First-principles data

crystal & space group & system & functional & remark & result \\
\hline
trigonal CeLaGeI2 & No. 156 & - & r2SCAN+rVV10 & - & formation enthalpy -1.43 eV/atom \\
Ba$_6$P$_2$S$_3$ & P-3m1, trigonal & - & r2SCAN+rVV10 & - & modulus of rigidity (G) 19 GPa; Young's modulus E 49 GPa \\
rutile titanium dioxide & P4$_2$/mnm, tetragonal & O vacancy defect (v$_{O}$) & HSE06 & further charges may be stable & (2+/+) double donor level above the valence band 3.12 eV; (2+/+) double donor level below the conduction band 0.28 eV \\
TiIrRhPt & Pmmm & - & HSE06 & - & formation enthalpy -0.93 eV/atom \\